With DFT-r2SCAN, we obtain for PtNi₆Co₅ in Cmmm a magnetization M of 1.19 μB/atom.
Calculations on Fe₃Al (triiron aluminide) in Fm-3m (+3.6% equibiaxial strain in (111)) with LAK yield a magnetization M of 2.05 μB/atom. In the lab, unstrained Fe3Al (Fm-3m) shows a saturation moment per atom of 1.3 μB.
With DFT-r2SCAN, we obtain for Ba5CuC2O2 in Pm (remark: the magnetic order is undecided) a magnetization M of 0.04 μB/atom.
Calculations on orthorhombic germanium disulphide in Fdd2 with r2SCAN+rVV10 yield a magnetization M of 0.00 μB/atom.
Calculations on Cd2TeSe in R3m with r2SCAN+rVV10 yield a magnetization M of 0.00 μB/atom.
Calculations on AuSc3O6 in Pbca with DFT-r2SCAN yield a magnetization M of 0.00 μB/atom.
With r2SCAN+U, we obtain for CoRbO₂ in I-42d a magnetization M of 0.00 μB/atom.
With DFT-r2SCAN, we obtain for AuSbTe in P2₁3 a magnetization M of 0.00 μB/atom.
Calculations on CsAg4GaSnAs4Se12 in I-4 with r2SCAN+rVV10 yield a magnetization M of 0.00 μB/atom.
With DFT (LDA), we obtain for CrCu3 in Pmmn (+2% biaxial strain in the (001) plane) a magnetization M of 0.00 μB/atom.
With PBEsol+SOC, we obtain for MnCsC₃N₃ in Fm-3m (uniaxially strained by -0.75% along [111]) a magnetization M of 0.12 μB/atom.
With DFT-r2SCAN, we obtain for CaPb2MgO6 in Pmn21 a magnetization M of 0.00 μB/atom.
With DFT-HSE06, we obtain for ScBiO₄ in P2/c a magnetization M of 0.00 μB/atom.
Calculations on SnSrO in P4/nmm with DFT-r2SCAN (remark: the magnetic order is undecided) yield a magnetization M of 0.07 μB/atom.
Calculations on calcite-type scandium orthoborate with DFT-r2SCAN yield a magnetization M of 0.00 μB/atom.
Calculations on UAs2 in P4/nmm with DFT-r2SCAN yield a magnetization M of 0.00 μB/atom.